First-principles data

Crystal, Space group, Theory, Remark, Result
Ag8Hg16AuIn7Se32, P1, r²SCAN+rVV10, -, magnetic moment 0.00 μB/formula unit
AlCuSe4Zn2, No. 121, DFT (r2SCAN), -, net magnetic moment 0.00 μB/formula unit
U2NiZnSn2, P-6m2, SOGGA11, -, net magnetic moment 0.00 μB/formula unit
FeMn4Ti5, No. 123, BEEF-vdW, -, magnetic moment 2.80 μB per formula unit
AlCoF6, No. 148, hybrid DFT (HSE06), another spin order may be lower, net moment per formula unit 4.0 μB
NiS5Ta2, No. 63, DFT (r2SCAN), -, magnetic moment per formula unit 0.00 μB
Ti3Ag4, I4/mmm, DFT (PBEsol), other calculations of this phase find no net moment, total magnetic moment 0.56 μB per formula unit
MoO12Y6, No. 148, DFT (r2SCAN), -, magnetic moment per formula unit 0.00 μB
AsGeZr, No. 129, r²SCAN+rVV10, -, total spin moment 0.00 μB/formula unit
CCo2Nb4, No. 227, DFT (PBE), -, magnetic moment 1.95 μB/formula unit
U2Ir2In, P4/mbm, rev-vdW-DF2+SOC, other calculations of this phase find no net moment, net magnetic moment 0.87 μB per formula unit
CaMg2CdS4, Pmn21, hybrid DFT (HSE06), -, net moment m per formula unit 0.00 μB
mercury(II) telluride, No. 216, r²SCAN+rVV10, -, total spin moment per formula unit 0.00 μB
CaF4Sr, No. 26, DFT (r2SCAN), -, magnetic moment 0.00 μB per formula unit
Ge4Zr5, No. 83, DFT (r2SCAN), -, total spin moment 0.00 μB/formula unit
As2CaCoNi, No. 119, DFT (PBE), -, total spin moment per formula unit 0.98 μB
RaCu2SnTe4, I222, r²SCAN+rVV10, -, magnetic moment per formula unit 0.00 μB
Ca3O13Sr2V3, No. 174, r²SCAN+rVV10, -, net magnetic moment 0.00 μB per formula unit
Al2EuGaSi, No. 107, LDA (VWN), another spin order may be lower, magnetic moment 6.86 μB/formula unit
FeH7LiMg, No. 31, DFT (r2SCAN), -, magnetic moment 0.00 μB per formula unit
Li2Mg3As3, I-4m2, DFT (r2SCAN), -, magnetic moment per formula unit 0.00 μB
NaP2, No. 12, DFT (r2SCAN), -, magnetic moment 0.00 μB per formula unit
Br5FeRb2, No. 107, PBE0-1/3, not the ground state, total magnetic moment 5.00 μB per formula unit
Ag3V, No. 139, DFT-LDA, not the ground state, magnetic moment 2.67 μB/formula unit